DFT results

* K3NpO2F5 [I4_1/a]: r2SCAN magnetic moment per formula unit 1.00 μB
* Sr2Mg17 [R-3m]: r2SCAN net moment 0.00 μB per formula unit
* Rb2ScReO6 [Fm-3m]: r2SCAN total magnetic moment 0.00 μB/formula unit
* Ta5Ag [Cmmm]: r2SCAN magnetic moment 0.00 μB per formula unit
* Co5PdO8 [R-3m]: PBE+U (remark: another spin order may be lower) magnetic moment 0.99 μB/formula unit
* AgBiF4 [P-6]: HSE06 magnetic moment 0.00 μB/formula unit
* ScPt5Ga2 [I4/mmm]: r2SCAN total spin moment 0.00 μB per formula unit
* IrCoAl2 [P4/mmm]: vdW-DF-C09 net moment 0.17 μB/formula unit
* Na11Ag3Fe2O9 [P3]: r2SCAN (remark: another spin order may be lower) total magnetic moment 10.0 μB/formula unit
* HfZrV2S8 [P2/m]: PBE+D3(BJ) (remark: another spin order may be lower) net moment 2.00 μB per formula unit
* NbCl5 [P-1]: r2SCAN+rVV10 magnetic moment per formula unit 0.00 μB
* RbLiBeF4 [P31c]: r2SCAN net moment per formula unit 0.00 μB
* Rh4ZnGa2Bi [I4/mmm]: r2SCAN magnetic moment 0.00 μB/formula unit
* TiPt [Pnma]: r2SCAN total spin moment 0.00 μB per formula unit
* Ti5Ag4 [P3m1]: r2SCAN net magnetic moment 0.00 μB per formula unit
* BaMn2C2 [I4/mmm]: optPBE-vdW (remark: other calculations of this phase find no net moment) net magnetic moment 1.91 μB/formula unit
* RhSbSe3 [Pnma]: vdW-DF3-opt2 total magnetic moment 0.00 μB per formula unit
* CrTiO3 [P2/m]: r2SCAN+U total spin moment per formula unit 0.00 μB
* Cs7Li2(PO4)2 [P-1]: PBE total spin moment per formula unit 0.00 μB
* BiGaO3 [R3c]: HSE06 magnetic moment 0.00 μB per formula unit
* Mg2ZnBeTe4 [Pmn21]: r2SCAN magnetic moment 0.00 μB/formula unit
* GdNi2O4 [Fd-3m]: r2SCAN+U magnetic moment 10.00 μB per formula unit
* ZnBeTe2 [P-4m2]: r2SCAN+rVV10 magnetic moment per formula unit 0.00 μB
* Mn2P [P-62m]: LAK magnetic moment 5.23 μB per formula unit